{"formula": "CsGaNpBr6", "sg": "P312", "xc": "r2SCAN+rVV10", "electron DOS mass mde [m₀]": 9.3, "NC (300 K) [cm⁻³]": 7.2e+20, "E(next same-spin CB) − E(lowest CB) [eV]": 0.00, "absolute energy difference between the majority- and minority-spin conduction band edges [eV]": 0.65, "hole effective mass mp* [m₀]": 6.3, "hole density-of-states effective mass [m₀]": 3.4}
{"formula": "SrSAt", "sg": "C2/m", "xc": "r2SCAN shifted to the HSE06 gap with spin–orbit coupling", "RI (long-wavelength limit)": 2.14, "high-frequency dielectric constant ε∞": 4.58, "n(589 nm)": 2.28, "Δn(λ → ∞)": 0.355, "birefringence (λ = 589 nm)": 0.531, "reciprocal dispersive power": 8.5}